DFT results

rigid-ion Morse (force field) run on BaSr2Zr3O9 (Cmmm) finished: conventional cell volume (Z = 2) = 435.4 Å³
HISS+SOC run on SrBeAsH (P3m1) finished: volume of the unit cell = 64.66 Å³, number of atoms in the cell = 4
PET-MAD-S 1.6 (machine-learned potential) run on magnesium cadmium mercury selenide (MgCdHg2Se4) (P-1) finished: cell volume V = 435.0 Å³, number of formula units Z = 2, volume per atom = 27.19 Å³
PBEsol+D3 run on Cd3Zn3S4Se2 (C2/m) finished: unit-cell volume (Z = 2) = 436.6 Å³
EAM (force field) run on D023 MgAg3 (I4/mmm) finished: unit-cell volume (16 atoms) = 290.6 Å³
MACE-MPA-0 (machine-learned potential) run on indium gallium aluminum phosphide (InGa2Al2P5) (Cm) finished: unit cell volume (20 atoms) = 438.2 Å³
GAM run on Cu-Au-Sn compound Cu6AuSn (P-6m2) finished: conventional cell volume = 116.0 Å³, number of atoms in the cell = 8, volume per atom = 14.51 Å³
PBE run on Zn5S2Se2Te (I-4m2) finished: cell volume V = 464.1 Å³, number of formula units Z = 2
LDA run on Sr-Co compound SrCo2 (Fd-3m) finished: volume of the conventional unit cell (Z = 8) = 369.9 Å³
rVV10 run on spinel ZnCr2Se4 finished: unit cell volume = 1212 Å³, number of atoms in the cell = 56
r2SCAN+rVV10 run on Sn2SeS (P2_1/m) finished: cell volume = 207.2 Å³, number of formula units Z = 2
PET-OMat-S (machine-learned potential) run on MoNi7 (P-6m2) finished: volume of the conventional unit cell = 90.38 Å³, number of atoms in the cell = 8
PBE+D3(BJ) run on lithium hydroxide (P4/nmm) finished: volume of the conventional unit cell (Z = 2) = 49.96 Å³
r2SCAN run on V-Cr compound V3Cr (P4/mmm) finished: cell volume V (4 atoms) = 50.84 Å³
LDA run on ZnHg3Se2Te2 (Cmm2) finished: cell volume = 460.7 Å³, number of atoms in the cell = 16
MACE-MPA-0 (machine-learned potential) run on Ti3AsN2 (P63/mmc) finished: conventional cell volume = 141.0 Å³, number of atoms in the cell = 12
r2SCAN run on Li10SrGe6O18 (P1) finished: cell volume = 398.3 Å³, number of atoms in the cell = 35, volume per atom = 11.38 Å³
r2SCAN+rVV10 run on SiOTe (P2_1/c) finished: unit cell volume (Z = 4) = 299.9 Å³
r2SCAN run on lutetium hafnium tantalum oxide (LuHf2TaO8) (P1) finished: cell volume (12 atoms) = 139.7 Å³
HSE06 run on Mg3Hg3Se4Te2 (P3m1) finished: unit cell volume (12 atoms) = 360.0 Å³
r2SCAN run on Mn-Rh-Pd-Ga compound MnRhPdGa (F-43m) finished: volume of the conventional unit cell (Z = 4) = 226.4 Å³
PBE+D3(BJ) run on PbHgSeTe (P3m1) finished: volume of the unit cell = 152.6 Å³, number of formula units Z = 1
HSE06 run on magnesium lanthanum germanide (Mg4LaGe3) (P4/mmm) finished: unit cell volume = 176.1 Å³, number of formula units Z = 1, volume per atom = 22.01 Å³
rVV10 run on C4H9NS3 (P212121) finished: unit-cell volume = 808.5 Å³, number of atoms in the cell = 68